Within DFT (r2SCAN), HfIrIn (space group P-62m) is found to have a 5d orbital population per Hf atom (occupied states) of 3.0, a mean energy of the filled hafnium 5d states measured from the Fermi level of -2.66 eV, a 5d orbital population per Ir atom (occupied states) of 8.0, a mean energy of the filled iridium 5d states measured from the Fermi level of -2.94 eV, a 5s orbital population per In atom (occupied states) of 1.1 and a mean energy of the filled indium 5s states measured from the Fermi level of -6.65 eV. Within DFT (r2SCAN), AcCsF4 (space group No. 123) is found to have a 2p orbital population per F atom (occupied states) of 5.6 and a normalized first moment of the occupied F 2p projected density of states about the VBM of -0.83 eV.